Within SevenNet-0 (machine-learned potential), hexagonal Ti5Ta (P-62m) is found to have a volume of the unit cell of 105.5 Å³, a number of atoms in the cell of 6 and a volume per atom of 17.58 Å³.
Within SevenNet-0 (machine-learned potential), orthorhombic NbCoNiCu (Pmmm) (remark: doubtful: it relaxed to a cell whose proportions differ from the given one's by over 8%) is found to have a volume of the unit cell (Z = 1) of 50.66 Å³.
Within HSE06, PtPdAgZn (Pmmm) is found to have a volume of the unit cell (4 atoms) of 61.26 Å³ and a volume per atom of 15.31 Å³.
orthorhombic Rb3KH4 (Cmmm) was studied in OFR2, where its volume of the unit cell (16 atoms) equals 398.6 Å³.
cubic Rb2SnBr6 was studied in vdW-DF2, where its volume of the unit cell equals 1315 Å³, its number of formula units Z equals 4 and its volume per atom equals 36.54 Å³.
Within PBEsol, monoclinic MgNbMo2 (P2/m) is found to have a volume of the unit cell (4 atoms) of 65.62 Å³.
orthorhombic Cd4MgSe4Te (Imm2) was studied in HSE06, where its volume of the unit cell equals 595.1 Å³ and its number of formula units Z equals 2.
tetragonal PdAg4Au4 (I4/mmm) was studied in r2SCAN, where its volume of the unit cell (Z = 2) equals 307.8 Å³.
Within r2SCAN, orthorhombic TaRh (Pmma) is found to have a volume of the unit cell (Z = 6) of 187.7 Å³.
monoclinic Y2CoReCSi2 (Cm) was studied in r2SCAN, where its volume of the unit cell (14 atoms) equals 228.7 Å³.
orthorhombic Sn2S3Se (Pmc21) was studied in PBE+D3(BJ), where its volume of the unit cell equals 280.1 Å³ and its number of formula units Z equals 2.
W3Ru3Ir2 (Pmmm) was studied in r2SCAN, where its volume of the unit cell equals 116.0 Å³ and its number of formula units Z equals 1.